First-principles data

When BaMoF5 (space group C2/c, No. 15) is calculated with r²SCAN+U, the electric field gradient V_zz at Ba is -5.24 ×10²¹ V/m², the Ba-site field-gradient asymmetry parameter is 0.79, the unsigned quadrupole coupling constant (QCC) of Ba is 29.9 MHz, the highest ν_NQR(Ba) is 16.5 MHz, the electric field gradient V_zz at Mo is 10.3 ×10²¹ V/m² and the Mo-site field-gradient asymmetry parameter is 0.90.